Simulation summary

Measurements on unstrained CdSe (P63mc) find a band gap of 1.7 eV (bulk). CdSe (Fm-3m) (biaxially strained by -1.2% in the (110) plane) was studied in TASK, where its computed energy gap equals 0.5 eV.
Within DFT (r2SCAN), ZrPtCu4 (F-43m) is found to have a CIE L* of 79, an a* coordinate in CIELAB color space of -7, a CIE b* of 2 and a CIELAB chroma of 8.
Within DFT (LDA), sudovikovite (PtSe2) ([11-20] axis strained uniaxially by +1.5%) (remark: doubtful: it relaxed to a cell whose proportions differ from the given one's by over 8%) is found to have a density of states within about 0.2 eV of the Fermi energy of 0.276 states/eV per atom, an avg. Fermi velocity vF of 4.767 10⁵ m/s, an E_strain of 1.977 meV per atom and a σ_uniaxial (tensile > 0) of 2.230 GPa.
B20 PtAl ([110] axis strained uniaxially by +0.5%) was studied in MACE-MPA-0 (machine-learned potential), where its E_strain equals 0.208 meV per atom and its σ_uniaxial (tensile > 0) equals 0.891 GPa.